Formula  Symmetry  Functional  Unit cell volume (20 atoms) [Å³]
tetragonal ZrSrO3  I4/mcm  MACE-MPA-0 (machine-learned potential)  288.4